DFT results

According to PBEsol, Mn2FeGe3 (space group Cmmm) has a plasma frequency of the majority-spin carriers of 3.6 eV, a density of states at the Fermi energy in the majority spin channel of 0.16 per eV per atom, an electron-phonon coupling strength in the majority-spin channel of 0.19, a λ$_{tr}$ (majority spin) of 0.18, a minority-spin plasma energy of 2.2 eV and a minority-spin density of states at the Fermi level of 0.30 per eV per atom. According to PBEsol, fluorite-type PtAl2 (space group Fm-3m) (+3.38% shear strain between [001] and [110]) has an average DOS within approximately ±0.2 eV of the Fermi level of 0.394 states/eV per atom, a Fermi-surface average of v$_F$ of 9.824 10⁵ m/s, a strain energy per atom of 2.935 meV per atom and a shear stress of 1.537 GPa. According to r²SCAN, monoclinic V$_2$Cu (space group P2$_1$/m) (remark: without LO-TO splitting) has a top zone-centre optical mode of 276 cm-1. According to r²SCAN, hexagonal Ba$_2$Ca$_3$Si$_7$ (space group P$\bar{6}$2m) (remark: metallic, and in good metals electrons carry most of the heat) has a Pugh's ductility index (B/G) of 1.46, a longitudinal sound velocity v$_L$ of 5.63 km s⁻¹, a transverse wave speed c$_T$ of 3.37 km s⁻¹, a mean sound velocity v$_m$ of 3.72 km s⁻¹, a Θ$_D$ of 381 K and a minimum lattice thermal conductivity of 0.81 W/(m K). According to r²SCAN+rVV10 with HSE06 band edges, $\mathrm{Ti_{Si}}$ in monoclinic SiS$_2$ (space group P2$_1$/c) has a zero-phonon energy for hole capture at a centre of charge -1 of 3.02 eV, a Franck–Condon shift for hole capture at charge -1 of 0.34 eV, a mean energy of the phonons coupled to hole capture by a centre of charge -1 of 49 meV, a lower-bound estimate of the Huang–Rhys parameter S for hole trapping in charge state -1 of 7.1, a classical activation barrier to radiationless hole capture at a centre of charge -1 of 5.19 eV and a luminescence peak if a centre of charge -1 captures a hole radiatively of 2.67 eV. According to r²SCAN+rVV10 with HSE06 band edges, Mg vacancy in Mg3CdTe4 (space group P-43m) (in the growth that favours it most) (remark: further charges may be stable) has a formation energy E$_f$ of the defect with charge +3 for a Fermi level at the top of the valence band of 1.37 eV, a formation energy E$_f$ of the defect with charge +2 for a Fermi level at the top of the valence band of 1.35 eV, a formation energy E$_f$ of the defect with charge 0 for a Fermi level at the top of the valence band of 2.40 eV, a formation energy E$_f$ of the defect with charge -1 for a Fermi level at the top of the valence band of 2.90 eV and a formation energy E$_f$ of the defect with charge -2 for a Fermi level at the top of the valence band of 4.25 eV. At the HSE06+D3 level, orthorhombic Bi$_5$Nb$_3$O$_{15}$ (space group Pnc2) shows a computed VBM–CBM gap of 2.69 eV. At the r²SCAN+U level, monoclinic Ba$_3$Sn$_2$MoO$_9$ (space group C2/m) shows an elastic modulus c$_{44}$ of 101 GPa, an elastic modulus c$_{55}$ of 101 GPa, an elastic modulus c$_{66}$ of 91.4 GPa, an elastic modulus c$_{15}$ of -4.5 GPa, an elastic modulus c$_{25}$ of 3.6 GPa and an elastic modulus c$_{35}$ of 8.2 GPa. According to r²SCAN, the (103) surface of SrRh2P2 (space group I4/mmm) (ending in Rh over P) has an azimuthally averaged tensile surface stress of 0.4 N/m. According to r²SCAN+rVV10, SnS(100)/SrIn$_2$P$_2$(0001), coincidence cell 2 has a separation work of 0.755 J/m^2, a shortest interfacial contact distance of 2.54 Å and an interface dipole potential step ΔV of -0.575 eV. At the r²SCAN level, cubic YNiRhSn (space group F$\bar{4}$3m) shows a per-atom electron population of the occupied Y(4d) states of 2.3, an E$_F$-referenced center of mass of the occupied Y 4d partial DOS of -2.83 eV, a per-atom electron population of the occupied Ni(3d) states of 8.9, an E$_F$-referenced center of mass of the occupied Ni 3d partial DOS of -1.82 eV, a per-atom electron population of the occupied Rh(4d) states of 8.5 and an E$_F$-referenced center of mass of the occupied Rh 4d partial DOS of -2.46 eV. According to r²SCAN+rVV10, monoclinic HgSn$_2$Bi$_2$ (space group C2/m) has an elastic modulus c$_{46}$ of -1.5 GPa. According to r²SCAN, tetragonal La$_2$AuGa$_{10}$ (space group I4/mmm) has a Ga–Ga nearest-neighbor distance of 2.45 Å, a shortest Au–Ga bond length of 2.63 Å and a shortest La–Ga bond length of 3.31 Å. According to HSE06, cubic Li$_6$Zn$_{13}$O$_{16}$ (space group P$\bar{4}$3n) has a computed direct gap E$_g$^dir of 3.17 eV. According to r²SCAN+U, NiTiMoO6 (space group P2/c) has a total magnetic moment per atom of 0.00 μB per atom. At the r²SCAN+U level, monoclinic Ba$_2$CuZnFe$_2$F$_{14}$ (space group C2/c) shows a shortest Cu–F bond length of 1.91 Å, a shortest Fe–F bond length of 1.92 Å, a shortest Zn–F bond length of 2.08 Å and a shortest Ba–F bond length of 2.64 Å. At the r²SCAN level, tetragonal LaSc$_4$Pd$_5$ (space group P4/mmm) shows an elastic modulus c$_{11}$ of 154 GPa, an elastic modulus c$_{12}$ of 88.9 GPa, an elastic modulus c$_{13}$ of 78.1 GPa, an elastic modulus c$_{33}$ of 188 GPa, an elastic modulus c$_{44}$ of 30.9 GPa and an elastic modulus c$_{66}$ of 42.1 GPa. At the r²SCAN+D3(BJ) level, cubic NbO (space group Pm$\bar{3}$m) (+1% biaxial strain in the (110) plane) shows an average DOS within approximately ±0.2 eV of the Fermi level of 0.337 states/eV per atom, a strain energy per atom of 3.793 meV per atom and a mean biaxial stress (tension positive) of 4.908 GPa. At the r²SCAN level, EuPdPb2 (space group Cmcm) shows a Drude plasma energy ħΩ_p of 3.46 eV, a Fermi-surface rms average of v$_F$ of 5.16 ×10⁵ m/s, a resistivity–mean free path product (ρλ) of 22.5 ×10⁻¹⁶ Ω m², a minimum plasma energy ħω_p of 3.01 eV, a largest principal plasma frequency of 3.75 eV and a resistivity scaling figure of merit ρλ for the best axis of 20.0 ×10⁻¹⁶ Ω m². According to r²SCAN, CrAg7 (space group Fm-3m) has a chromium site moment of 4.02 μB. At the r²SCAN level, rhombohedral Ti$_3$PtC (space group R$\bar{3}$c) shows a D$_{calc}$ of 8.22 g/cc. According to r²SCAN, hexagonal AgCuAl$_2$O$_4$ (space group P$\bar{6}$m2) has an elastic modulus c$_{11}$ of 318 GPa, an elastic modulus c$_{12}$ of 86.5 GPa, an elastic modulus c$_{13}$ of 77.7 GPa, an elastic modulus c$_{33}$ of 548 GPa and an elastic modulus c$_{44}$ of 24.2 GPa. At the r²SCAN+rVV10 and r²SCAN level, gamma-SeO$_2$ (space group Pmc2$_1$) shows a centre of the most intense infrared absorption band of 509 cm-1, a band strength A of the most intense IR absorption of 363 km/mol, a sum of infrared (IR) band intensities of 2162 km/mol and a frequency of the highest polar LO mode of 958 cm-1. According to r²SCAN, tetragonal Ba$_2$Pd$_4$CuGa$_3$ (space group P$\bar{4}$m2) has a per-atom electron population of the occupied Ba(5p) states of 5.9, an E$_F$-referenced center of mass of the occupied Ba 5p partial DOS of -13.39 eV, a per-atom electron population of the occupied Pd(4d) states of 9.4, an E$_F$-referenced center of mass of the occupied Pd 4d partial DOS of -3.17 eV, a per-atom electron population of the occupied Cu(3d) states of 9.8 and an E$_F$-referenced center of mass of the occupied Cu 3d partial DOS of -2.38 eV. According to LDA, orthorhombic Sn$_5$Se$_4$Te (space group Immm) (remark: doubtful: it includes the strain energy of another functional's geometry) has an E$_{form}$ of -0.41 eV atom⁻¹. According to r²SCAN with HSE06 band edges, $\mathrm{V_{Pt}}$ in pyrite-type PtAs$_2$ (in the growth that favours it most) (remark: further charges may be stable) has a formation energy E$_f$ of the defect with charge 0 for a Fermi level at the top of the valence band of 4.17 eV, a formation energy E$_f$ of the defect with charge -1 for a Fermi level at the top of the valence band of 4.23 eV, a formation energy E$_f$ of the defect with charge -2 for a Fermi level at the top of the valence band of 4.47 eV, a formation energy E$_f$ of the defect with charge -3 for a Fermi level at the top of the valence band of 4.82 eV and a formation energy E$_f$ of the defect with charge -4 for a Fermi level at the top of the valence band of 5.30 eV. At the PBEsol level, trigonal Li$_{14}$P$_2$N$_6$O$_3$ (space group P$\bar{3}$) (+2.4% biaxial strain in the (0001) plane) shows a computed minimum vertical band gap of 3.942 eV. At the r²SCAN+rVV10 level, Bi$_2$O$_2$Se(103)/Ba$_2$BiSbO$_6$(11$\bar{2}$0) shows a separation work of 0.77 J/m^2, a shortest interfacial contact distance of 2.20 Å and an interface dipole potential step ΔV of 0.25 eV. At the r²SCAN+rVV10 level, trigonal PrAl₃Br₁₂ (space group P3₁21, No. 152) shows a B$_0$ of 10 GPa. According to r²SCAN, a (001)-oriented surface of orthorhombic MgSi$_2$B$_{12}$ (space group Pnma) (outermost layer MgB$_6$, subsurface Si) has a perpendicular relaxation of the outermost magnesium atoms away from the slab's central plane of 0.80 Å. At the HSE06 level, tetragonal Sr$_2$AgCuS$_2$F$_2$ (space group P$\bar{4}$m2) shows a computed VBM–CBM gap of 2.48 eV. According to r²SCAN, orthorhombic Pt$_3$PdNi$_4$ (space group Pmm2) has an average DOS within approximately ±0.2 eV of the Fermi level of 1.081 states/eV per atom, a spin polarization around the Fermi energy of -63.06 % and a maximum site-projected spin moment of 0.961 μB.